DFT results

At the LDA level, monoclinic Al₄CuCo (No. 12) shows a unit cell volume (Z = 2) of 155.5 Å³.